Crystal; Symmetry; System; Method; Remark; Bulk elastic modulus [GPa]
monoclinic Sc2Nb2O7; C2/m, no. 12; -; PBEsol; -; 135
monoclinic Mg4Ag2Au4InGa; P2/m, no. 10; -; PET-OMat-S (machine-learned potential); -; 76
monoclinic PdCu3Au; Cm, no. 8; -; EAM (force field); -; 128
tetragonal VCr5Si2; P-4m2, no. 115; -; r2SCAN; -; 172
tetragonal Au2RhSn; P4/mmm, no. 123; -; r2SCAN; -; 160
orthorhombic RbSnGeSiP3; Pnma, no. 62; -; r²SCAN+rVV10; -; 22
monoclinic KV3O8; P2_1/m, no. 11; -; r2SCAN; -; 29
rhombohedral Co4NiCu2; R-3m, no. 166; -; PBEsol; -; 218
ScTaCo4Al2; P4/mmm; -; r2SCAN; -; 162
Ti2ZnN MAX phase; -; -; PBEsol; -; 153
orthorhombic NbCrB3; Amm2, no. 38; superlattice with 1/1 periodicity; SevenNet-l3i5 (machine-learned potential); -; 275
monoclinic BaCdB2O5; C2, no. 5; -; PBEsol; -; 48
MgV2Ru3; P-3m1; -; r2SCAN; -; 229
Cd14GeTe16; P1; -; r²SCAN+rVV10; -; 38
FeCo2Rh2; P4/m; -; r2SCAN; -; 206
rhombohedral KErO2; R-3m, no. 166; -; r2SCAN; -; 94
tetragonal Zr8Sn; I4/mmm, no. 139; -; r2SCAN; -; 98
monoclinic MgSeF6; P2_1/c, no. 14; -; r2SCAN; -; 26
rhombohedral Mg2NCl; R-3m, no. 166; -; r2SCAN; -; 89
tetragonal Sc2PdGa; P4/mmm, no. 123; -; r2SCAN; -; 101
CrB-type ScGa; -; -; r2SCAN; -; 83
monoclinic KPb2Cl5; P2_1/c, no. 14; -; HSE06; it relaxed far from the starting structure; 17
monoclinic Ba2LaAg5S6; C2/m, no. 12; -; r2SCAN; -; 55
triclinic ordered Hf0.875Zr0.125O2; P-1, no. 2; -; r2SCAN; -; 204